- Cd5 Se1 Te4 (P3m1): r²SCAN+rVV10 electron effective mass in the lightest direction 0.13 mₑ, largest principal value of the conduction-band effective mass tensor 0.18 mₑ, vertical energy gap from the conduction band edge to the next band up 0.66 eV, smallest vertical gap to the next band up among states near the conduction band edge 0.47 eV, magnitude of the exchange splitting of the conduction band edge 0.00 eV, mh* along the lightest direction 0.63 mₑ
- CaMoO4(001) with a NbP(001) overlayer: r²SCAN+rVV10 shortest nearest-neighbour distance across the interface 2.00 Å, interface dipole 0.220 eV
- Ge2 Sc5 Se2 (Cmce): r²SCAN selenium 4p occupation number per atom 4.7, normalized first moment of the occupied Se 4p projected density of states about EF -5.06 eV
- LiAsF6·H2O (Imma): r²SCAN Fröhlich α (electrons) 4.60, Eb (electron polaron) 290 meV, m*_pol (electron) 3.1 mₑ, Fröhlich coupling constant α for holes 13.7, average longitudinal optical (LO) phonon energy 59 meV
- O3 Pb1 Ti1 (P21/m), at 300 K: r²SCAN median heat-carrier speed in the most thermally conductive direction 1.9 km/s, median relaxation time τ of the heat carriers in the direction of maximum thermal conductivity 2.6 ps
- amorphous Zr84Hf10La6 oxynitride with 8% N: r²SCAN+rVV10 (remark: a learned potential made the glass; this method failed its lab check; its conductivities tend to be low) thermal conductivity at 600 K from Allen-Feldman theory 1.10 W m-1 K-1
- Ac2 Hg1 I1 O8 (C2/m): r²SCAN total spin magnetization with SOC 0.98 μB per formula unit
- Ac4 Br5 Co1 (Immm): r²SCAN+rVV10 V/N 34.5 A^3/atom
- Hg2 S3 Zn1 (Cmc21): PBEsol, with HSE06's band energies percentage of n-type resistivity due to acoustic-phonon scattering, rounded to the nearest 5% 0.00 %, electron momentum relaxation time 70 fs, electron mobility along the highest-mobility axis (full matrix elements) 1000 cm²/Vs, magnitude of the Seebeck coefficient at an electron concentration of 10¹⁸ cm⁻³ in that model 200 μV/K, HSE06 electron DOS effective mass 0.12 mₑ, n-type weighted mobility μn(md*/m0)^(3/2) 39 cm²/Vs
- Ba2 Ir1 O6 Pd1 (Fm-3m): r²SCAN (remark: not the ground state) density of states N(E) averaged over approximately EF ± 0.2 eV 0.084 states/eV per atom, electron spin polarization in an energy window around EF 39.19 %, largest on-site spin moment 1.393 μ_B
- Co1 P1 Zr1 (Pnma), Co diffusing interstitially, path: the easiest: r²SCAN on a learned potential's paths E_mig 1.68 eV
- Pd1 Rh1 Se4 (P2/m): r²SCAN bulk resistivity at room temperature 25.0 μΩ·cm
- H6 Mn1 O6 Sr2 (P21/c): HSE06 high-frequency dielectric constant 2.84, optical refractive index 1.69, birefringence Δn 0.005, reflectance in the transparent region below the gap 0.065, electronic polarisability 13.5 Å³ per formula unit
- Cl6 In1 K2 Rb1 (R3): r²SCAN+rVV10 distance to the convex hull 53 meV atom⁻¹, E_coh 3.29 eV per atom, crystal density 2.57 g/cm3
- Ga2 Pd2 Y1 Zn1 (P-3m1): r²SCAN ⟨V_Bader⟩(Y) 16.4 Å3, ⟨V_Bader⟩(Pd) 20.3 Å3, ⟨V_Bader⟩(Zn) 12.7 Å3, ⟨V_Bader⟩(Ga) 17.9 Å3
- La1 O12 Ti4 Zn3 (Im-3): r²SCAN+U formation energy -2.87 eV per atom
- β-SrHfS3, N_S defect, site 4c at 0.48 0.25 0.59: r²SCAN with HSE06 band edges charge-state transition level (-/3+) referenced to the VBM 0.41 eV, charge-state transition level (-/3+) under the CBM 1.91 eV
- As2 Ge1 Sn1 (I-42d): PBEsol V/N 23.9 A^3/atom
- NbIrCo (P63/mmc), +2.4% uniaxial strain along [11-20]: r²SCAN unit-cell parameter a 4.228 Å, c lattice constant 5.323 Å, crystal density 13.64 g/cm3, mean nearest-neighbour (NN) spacing 2.509 Å, minimum first-shell distance around Co 2.433 Å, maximum first-shell bond length around cobalt 2.825 Å
- Ir1 Pt2 Rh2 (Immm): r²SCAN density of states at the Fermi level with spin-orbit coupling 1.33 per eV per atom, binding energy per atom relative to free atoms (SOC included) 5.47 eV per atom
- Ba1 Mn1 Se4 Si1 (P21/m): r²SCAN+rVV10 highest phonon frequency ω_max 476 cm⁻¹, highest Γ-point LO phonon wavenumber 476 cm⁻¹, average phonon frequency 157 cm⁻¹, Debye temperature ΘD based on the mean phonon frequency ⟨ω⟩ 301 K, max. phononic bandgap width 119 cm⁻¹, zero-point energy 29.2 meV atom⁻¹
- R-3m NaN3(01-12) on Pnma ScAlO3(001): r²SCAN+rVV10 W_sep 1.08 J/m2, shortest nearest-neighbour distance across the interface 2.22 Å, interface dipole -1.83 eV
- Ba1 Sr3 Zn1 (Pm-3m): r²SCAN free-carrier plasma frequency 1.98 eV, root-mean-square Fermi velocity 3.91 ×10⁵ m/s, ρλ 52.5 ×10⁻¹⁶ Ω m², degree of spin polarization of the current 96 %
- Ag2 Ge1 Sn1 Te4 (Fmm2): HSE06 formation energy -0.14 eV per atom